DFT results

formula; symmetry; method; result
SrAl; Cmcm; DFT (r2SCAN); "λe-ph 0.311; electronic mean free path at T = 300 K 5.840 nm"
ordered Cd₀.₅Hg₀.₅Se; P4/mmm, tetragonal; SCAN; "N(E) within ~0.2 eV of EF 0.306 states/eV per atom; average electron speed at the Fermi level 5.711 10⁵ m/s"